Calculated properties

Formula & Space group & measured & Functional & Result \\
\hline
orthorhombic ZnNi2TeO6 & Pnnm, #58 & - & r²SCAN+U & energy above hull 58 meV/atom; density 6.18 g/cm³; formation energy with spin-orbit coupling -1.297 eV/atom \\
orthorhombic Ga4SnS7 & Pmn21, #31 & Ga4SnS7 (monoclinic, Pc): density = 3.757 g/cm³ (calculated from X-ray cell) & r²SCAN & energy above hull 11 meV/atom; cohesive energy 3.71 eV/atom; density 3.62 g/cm³; formation energy with spin-orbit coupling -0.763 eV/atom \\
C21H13N3O2 & P-1 & - & r²SCAN+rVV10 & energy above hull 254 meV/atom; cohesive energy 5.47 eV/atom; density 1.53 g/cm³ \\
tetragonal Cu2NiO4 & I41/a, #88 & - & r²SCAN+U & energy above hull 145 meV/atom; density 6.16 g/cm³ \\
tetragonal LaCm(PO4)2 & I-4m2, #119 & - & r²SCAN & energy above hull 31 meV/atom; cohesive energy 6.30 eV/atom; density 5.96 g/cm³; net moment 7 μB per formula unit; formation energy with spin-orbit coupling -3.188 eV/atom \\
rhombohedral CaBiO3 & R3, #146 & - & r²SCAN & energy above hull 12 meV/atom; cohesive energy 4.58 eV/atom; density 6.64 g/cm³; formation energy with spin-orbit coupling -1.908 eV/atom \\
monoclinic Cd3(TeO3)2Cl2 & C2/m, #12 & - & r²SCAN+rVV10 & energy above hull 52 meV/atom; cohesive energy 3.48 eV/atom; density 5.25 g/cm³; formation energy with spin-orbit coupling -1.260 eV/atom \\
(NH4)2S2O5 & Pnma & - & r²SCAN+rVV10 & energy above hull 77 meV/atom; cohesive energy 3.71 eV/atom; density 1.93 g/cm³ \\
monoclinic CsAg2Br2F & P21/m, #11 & - & r²SCAN+rVV10 & energy above hull 35 meV/atom; cohesive energy 3.06 eV/atom; density 5.82 g/cm³ \\
orthorhombic KCu2VS4 & Ama2, #40 & - & r²SCAN & energy above hull 0.0 meV/atom; cohesive energy 4.11 eV/atom; density 3.24 g/cm³ \\
CsCeS2 & R-3m & - & r²SCAN+rVV10 & energy above hull 0.0 meV/atom; cohesive energy 4.95 eV/atom; density 4.44 g/cm³ \\
triclinic Rb4PoO5 & P-1, #2 & - & r²SCAN & energy above hull 0.0 meV/atom; cohesive energy 3.28 eV/atom; density 5.25 g/cm³; formation energy with spin-orbit coupling -1.276 eV/atom \\
orthorhombic Fe2ScOsO8 & Cmmm, #65 & - & r²SCAN+U & energy above hull 63 meV/atom; density 6.00 g/cm³; formation energy with spin-orbit coupling -1.907 eV/atom \\
(NH4)2ReI6 & P4/mnc & - & r²SCAN+rVV10 & energy above hull 8 meV/atom; cohesive energy 3.01 eV/atom; density 4.62 g/cm³; formation energy with spin-orbit coupling -0.353 eV/atom \\
monoclinic AgCrP2Se6 & C2, #5 & - & r²SCAN+rVV10 & energy above hull 0.0 meV/atom; cohesive energy 3.38 eV/atom; density 4.96 g/cm³ \\
triclinic C18H18Br2N2O2 & P-1, #2 & - & r²SCAN+rVV10 & energy above hull 215 meV/atom; cohesive energy 4.89 eV/atom; density 1.81 g/cm³ \\